DFT results

Y3TiN (Pm-3m) by PBEsol => Hill shear modulus 43.67 GPa, Hill Young's modulus EH 111.9 GPa, elastic constant C11 134.8 GPa, elastic constant C12 60.31 GPa, elastic constant C44 48.59 GPa, Poisson's ratio (Hill) 0.281
SrLaPt2P2 (P-3m1) by PET-MAD-S 1.6 (machine-learned potential) => Hill shear modulus 36.57 GPa, Hill Young's modulus EH 95.08 GPa, elastic constant C11 149.1 GPa, elastic constant C12 73.48 GPa, elastic constant C13 45.10 GPa, elastic constant C33 106.7 GPa
AlTi4W5 (P4/mmm) by SevenNet-0 (machine-learned potential) (remark: doubtful: it relaxed to a cell whose proportions differ from the given one's by over 8%) => Hill shear modulus 45.13 GPa, Hill Young's modulus EH 125.9 GPa, elastic constant C11 259.9 GPa, elastic constant C12 169.0 GPa, elastic constant C13 168.7 GPa, elastic constant C33 256.7 GPa
TiNbC (R3m) by PET-OMAD-S (machine-learned potential) => Hill shear modulus 51.75 GPa, Hill Young's modulus EH 140.6 GPa, elastic constant C11 310.0 GPa, elastic constant C12 102.9 GPa, elastic constant C13 112.9 GPa, elastic constant C33 222.9 GPa
CdMg2SeTe2 (C222) by HSE06 (remark: doubtful: the cell is unstable against strain in DFT) => Hill shear modulus 16.01 GPa, Hill Young's modulus EH 43.12 GPa, Poisson's ratio (Hill) 0.347, polycrystalline longitudinal sound velocity 3.744 km/s, transverse acoustic velocity vT in polycrystalline form 1.813 km/s, Debye temperature from elastic constants 199.4 K
ordered K2Cd0.5Zn0.5Sn (C2/m) by PBEsol => Hill shear modulus 8.86 GPa, Hill Young's modulus EH 22.40 GPa, Poisson's ratio (Hill) 0.264, polycrystalline longitudinal sound velocity 2.858 km/s, transverse acoustic velocity vT in polycrystalline form 1.619 km/s, Debye temperature from elastic constants 163.7 K
Cr5Co (Cmmm) by MACE-MPA-0 (machine-learned potential) => Hill shear modulus 100.8 GPa, Hill Young's modulus EH 252.6 GPa, Poisson's ratio (Hill) 0.253, polycrystalline longitudinal sound velocity 6.319 km/s, transverse acoustic velocity vT in polycrystalline form 3.633 km/s, Debye temperature from elastic constants 531.3 K
NiAg5 (Cmmm) by EAM (force field) => Hill shear modulus 36.91 GPa, Hill Young's modulus EH 99.98 GPa, Poisson's ratio (Hill) 0.354, polycrystalline longitudinal sound velocity 4.011 km/s, transverse acoustic velocity vT in polycrystalline form 1.905 km/s, Debye temperature from elastic constants 251.8 K
ordered Ga0.25In0.25Al0.5N (C2/m), on the lattice of ScInAl2N4 by r2SCAN => Hill shear modulus 120.6 GPa, Hill Young's modulus EH 299.0 GPa, Poisson's ratio (Hill) 0.239, polycrystalline longitudinal sound velocity 7.641 km/s, transverse acoustic velocity vT in polycrystalline form 4.472 km/s
Ga7As6N (I-4m2) by PBEsol => Hill shear modulus 45.39 GPa, Hill Young's modulus EH 113.8 GPa, elastic constant C11 148.0 GPa, elastic constant C12 31.66 GPa, elastic constant C13 55.20 GPa, elastic constant C33 114.8 GPa
ordered K1.5Rb1.5H2Cl (C2) by PBEsol => Hill shear modulus 8.96 GPa, Hill Young's modulus EH 22.18 GPa, Poisson's ratio (Hill) 0.237, polycrystalline longitudinal sound velocity 3.395 km/s, transverse acoustic velocity vT in polycrystalline form 1.993 km/s
Y3IrCu2Al3 (P-62m) by SevenNet-0 (machine-learned potential) => Hill shear modulus 21.98 GPa, Hill Young's modulus EH 60.88 GPa, elastic constant C11 112.1 GPa, elastic constant C12 66.42 GPa, elastic constant C13 79.05 GPa, elastic constant C33 127.5 GPa